SrLaO4 (space group Cm), +1.5% biaxial strain in the (100) plane by r2SCAN meta-GGA (remark: without LO-TO splitting) -> highest phonon wavenumber at q = 0 (without LO–TO splitting) 1023 1/cm
MgGeAs2 (space group I-42d), carriers: electrons by HSE06 hybrid DFT -> minimum vertical separation between the two lowest conduction bands near the CBM (HSE06, up to 5 eV) 0.22 eV
lanthanum telluride (La2Te3) (space group Pnma, no. 62) by r2SCAN+rVV10 -> La 5d electron count per atom (filled states) 1.9, La 4f electron count per atom (filled states) 0.2, centroid of the occupied La 4f PDOS (E_VBM = 0) -1.44 eV, Te 5s electron count per atom (filled states) 1.7, centroid of the occupied Te 5s PDOS (E_VBM = 0) -10.48 eV, Te 5p electron count per atom (filled states) 4.5
epsilon1-Cu3Ge (space group Pmmn), (001) surface by PET-MAD, on structures that it relaxed and DFT didn't (remark: on (001), next to Cu) -> dissociative adsorption barrier of gas-phase H2O (MLIP, on MLIP-relaxed structures) 0.88 eV, MLIP activation barrier E_a for dissociation of adsorbed H2O at MLIP-optimized geometries 1.23 eV, E_TS for H2O dissociation (relaxed and evaluated with an ML potential) 0.88 eV